According to r2SCAN, AuAgPdZr (Pmn21) has a magnetic moment per atom of 0.00 μ_B/atom.
At the r2SCAN level, a Cd_Zn center (site 3 of 3) in AlZn4Ca2Ge3 (P-4m2) (1/16 substitution) shows a mean density of states in a window of roughly ±0.4 eV centred on EF of 0.178 states/eV per atom.
At the r2SCAN with the coupling to phonons level, Ru2YHoB4 (Pmn21) shows a r2SCAN Sommerfeld coefficient of 28.69 mJ/(mol K²).
According to mBEEF, Sr2Au2ZnSi5 (Amm2) (+1% uniaxial strain along [100]) has a V/N of 19.6 Å3/atom.
According to r2SCAN, TaTlK2Se4 (I-42m) (ε_biax = -2.4% in the (001) plane) has a lowest zone-centre optic mode frequency (negative when imaginary) of 39.60 cm^-1, a direction-averaged optical dielectric constant of 5.152, a polarization-averaged long-wavelength refractive index of 2.270 and a signed birefringence (nε − nω) of 0.349.
At the HSE06 level, ZnAg2Br4 (I-4) shows an a of 5.999 Å, a c of 12.15 Å, a theoretical density of 4.560 g/cc, a mean nearest-neighbour (NN) spacing of 2.519 Å and a mean interatomic distance between silver and its 4 nearest neighbouring atoms of 2.728 Å.
At the r2SCAN+rVV10 level, AlBiS (C2/m) shows a rigidity modulus of 9.4 GPa, an elastic modulus (E) of 24.7 GPa, a transverse contraction ratio of 0.32, a theoretical density of 5.28 g/cc, a bulk modulus of 20.2 GPa and a universal anisotropy of 14.
According to r2SCAN+rVV10 shifted to the HSE06 gap, C20H14N2O2 (P21/c) has a calculated absorption threshold measured from the band-gap energy of 0.33 eV, an E_onset (direct absorption, α = 10/μm) of 2.55 eV, an optical absorption coefficient for vertical transitions at a wavelength of 589 nm of 0.00 per μm and an ideal solar cell efficiency for a 0.5 μm thick absorber with direct absorption only of 9.1 %.